Simulation summary

Formula, Space group, Functional, Remark, Result, measured
Ba2CrNbS6, C2/m, DFT-r2SCAN, -, distance to the convex hull 24 meV/atom; cohesive energy 4.82 eV atom⁻¹; D_calc 4.40 g/cc, -
Sr2CaAmO6, P21/c, DFT-r2SCAN, -, distance to the convex hull 0.0 meV/atom; cohesive energy 5.38 eV atom⁻¹; D_calc 6.15 g/cc; formation energy with SOC -2.969 eV atom⁻¹, -
Rb2Li2CeO4, C2/m, DFT-r2SCAN, -, distance to the convex hull 0.0 meV/atom; cohesive energy 4.60 eV atom⁻¹; D_calc 4.70 g/cc, -
Al2CO, Pna21, DFT-r2SCAN, -, distance to the convex hull 82 meV/atom; cohesive energy 5.84 eV atom⁻¹; D_calc 3.06 g/cc, "Al2CO (wurtzite, P63mc): density 3.09 g/cm³ (X-ray density)"
Rb2ReO4, C2/m, DFT-r2SCAN, -, distance to the convex hull 23 meV/atom; cohesive energy 4.84 eV atom⁻¹; D_calc 4.90 g/cc; formation energy with SOC -1.916 eV atom⁻¹, -
SrPb2(BO3)2, P-3, r2SCAN+rVV10, -, distance to the convex hull 38 meV/atom; cohesive energy 5.76 eV atom⁻¹; D_calc 5.55 g/cc; formation energy with SOC -2.275 eV atom⁻¹, -
RbLiRuF6, P312, DFT-r2SCAN, -, distance to the convex hull 28 meV/atom; cohesive energy 4.10 eV atom⁻¹; D_calc 3.47 g/cc, -
C6H8N12Zn, P-1, r2SCAN+rVV10, -, distance to the convex hull 282 meV/atom; cohesive energy 4.52 eV atom⁻¹; D_calc 1.90 g/cc, -
Rb2Zn2Se2S, C2/m, r2SCAN+rVV10, -, distance to the convex hull 37 meV/atom; cohesive energy 3.05 eV atom⁻¹; D_calc 4.33 g/cc, -
K3TlY2O6, C2/m, DFT-r2SCAN, -, distance to the convex hull 20 meV/atom; cohesive energy 4.88 eV atom⁻¹; D_calc 5.17 g/cc; formation energy with SOC -2.376 eV atom⁻¹, -
titanite-type CaAlTaO5, -, DFT-r2SCAN, -, distance to the convex hull 7 meV/atom; cohesive energy 6.80 eV atom⁻¹; D_calc 5.41 g/cc; formation energy with SOC -3.317 eV atom⁻¹, -
K7O2Cl3, I4/mmm, r2SCAN+rVV10, -, distance to the convex hull 36 meV/atom; cohesive energy 3.06 eV atom⁻¹; D_calc 2.07 g/cc, -
CsTaMoO6, Imma, DFT-r2SCAN, -, distance to the convex hull 0.0 meV/atom; cohesive energy 6.07 eV atom⁻¹; D_calc 6.00 g/cc; formation energy with SOC -2.589 eV atom⁻¹, -
Ca8AuSb5, I-4, r2SCAN+rVV10, -, distance to the convex hull 22 meV/atom; cohesive energy 3.70 eV atom⁻¹; D_calc 4.52 g/cc; formation energy with SOC -1.155 eV atom⁻¹, -
Ca3B2N4, C2/m, DFT-r2SCAN, -, distance to the convex hull 90 meV/atom; cohesive energy 5.47 eV atom⁻¹; D_calc 2.63 g/cc, "Ca3B2N4 (β, cubic, Im-3m): density 2.511 g/cm³ (calculated from X-ray cell)"
Pt2IrO6, C2/m, r2SCAN+rVV10, -, distance to the convex hull 161 meV/atom; cohesive energy 4.72 eV atom⁻¹; D_calc 10.71 g/cc; formation energy with SOC -0.648 eV atom⁻¹; cohesive energy including spin-orbit coupling 4.55 eV atom⁻¹, -
C8H10O4, P-1, r2SCAN+rVV10, -, distance to the convex hull 231 meV/atom; cohesive energy 4.76 eV atom⁻¹; D_calc 1.48 g/cc, -
SrV2TeO8, C2/m, DFT-r2SCAN, -, distance to the convex hull 60 meV/atom; cohesive energy 5.34 eV atom⁻¹; D_calc 3.94 g/cc; formation energy with SOC -2.322 eV atom⁻¹, -
K5AuO2I2, Pbam, r2SCAN+rVV10, -, distance to the convex hull 0.0 meV/atom; cohesive energy 3.13 eV atom⁻¹; D_calc 4.15 g/cc; formation energy with SOC -1.415 eV atom⁻¹, -
SrNpO2(SeO3)2, P-1, DFT-r2SCAN, -, distance to the convex hull 0.0 meV/atom; cohesive energy 4.91 eV atom⁻¹; D_calc 5.16 g/cc; formation energy with SOC -2.086 eV atom⁻¹, -
Li3TbDy2Se6, C2/m, DFT-r2SCAN, 4f levels left out, distance to the convex hull 0.0 meV/atom; D_calc 5.84 g/cc, -
Ag5Br2F5, P-1, DFT-r2SCAN, -, distance to the convex hull 29 meV/atom; cohesive energy 2.77 eV atom⁻¹; D_calc 6.23 g/cc, -
Rb2UPu2S6, C2/m, r2SCAN+rVV10, -, distance to the convex hull 15 meV/atom; cohesive energy 4.95 eV atom⁻¹; D_calc 5.38 g/cc, -
HgH2SeBr2, Cmc21, r2SCAN+rVV10, -, distance to the convex hull 28 meV/atom; cohesive energy 2.12 eV atom⁻¹; D_calc 5.49 g/cc; formation energy with SOC -0.267 eV atom⁻¹, -
Y11Nb3O24, P1, DFT-r2SCAN, -, distance to the convex hull 0.0 meV/atom; cohesive energy 7.18 eV atom⁻¹; D_calc 5.36 g/cc, -
Cs3PbPu2O9, Cm, DFT-r2SCAN, -, distance to the convex hull 47 meV/atom; cohesive energy 4.70 eV atom⁻¹; D_calc 7.32 g/cc; formation energy with SOC -2.279 eV atom⁻¹, -
NaZnGaBr4, P21/m, r2SCAN+rVV10, -, distance to the convex hull 78 meV/atom; cohesive energy 2.75 eV atom⁻¹; D_calc 4.01 g/cc, -
K2LiVF6, Fm-3m, r2SCAN+U, -, distance to the convex hull 0.0 meV/atom; D_calc 3.26 g/cc, -
RbCoFeCl6, C2, r2SCAN+U+rVV10, -, distance to the convex hull 30 meV/atom; D_calc 2.78 g/cc, -
CsYCoBr6, C2, r2SCAN+U+rVV10, -, distance to the convex hull 56 meV/atom; D_calc 3.73 g/cc, -
TlSbF4, P21/c, DFT-r2SCAN, -, distance to the convex hull 0.0 meV/atom; cohesive energy 3.69 eV atom⁻¹; D_calc 6.26 g/cc; formation energy with SOC -2.295 eV atom⁻¹, -
GeF3, P42/mcm, DFT-r2SCAN, -, distance to the convex hull 52 meV/atom; cohesive energy 4.01 eV atom⁻¹; D_calc 4.47 g/cc, -